Computed values

crystal, space group, theory, result
SrCa3Ag8Al8, #107, HISS, unit cell volume 853.9 Å³; number of formula units Z 2
Ca2GaSbO6, R-3, r²SCAN+rVV10, unit cell volume (hexagonal axes) 342.3 Å³; number of formula units Z 3; volume per atom 11.41 Å³
Ge3SSeTe, #44, PET-OMat-S (machine-learned potential), unit cell volume (Z = 2) 294.1 Å³
HfZrTi2N4, Pmmm, PET-MAD-S 1.6 (machine-learned potential), unit cell volume 86.88 Å³; number of atoms in the cell 8
SrCdF4, #123, DFT-PBEsol, unit cell volume 86.69 Å³; number of atoms in the cell 6; volume per atom 14.45 Å³
Ti3Co4Ag, P3m1, PET-OMat-S (machine-learned potential), unit cell volume 111.6 Å³; number of atoms in the cell 8; volume per atom 13.95 Å³
ZrNI, R-3m, r²SCAN+rVV10, "unit cell volume (hexagonal axes, Z = 6) 379.1 Å³"
tetragonal strontium titanate, -, MACE-MPA-0 (machine-learned potential), unit cell volume (20 atoms) 245.0 Å³
spinel zinc gallate, -, DFT (r2SCAN), unit cell volume 577.4 Å³; number of formula units Z 8
Zr3S2Se3Te, Cm, HSE06+D3, unit cell volume 472.5 Å³; number of atoms in the cell 18
TcGa2Ge, #31, DFT (r2SCAN), unit cell volume 287.7 Å³; number of atoms in the cell 16
LiCaSb, #129, DFT (r2SCAN), unit cell volume 151.0 Å³; number of atoms in the cell 6